Simulation summary

With r²SCAN, we obtain for AlFe2Tm6 (Immm, no. 71) a first-step mass gain due to Al uptake of 4.1 %.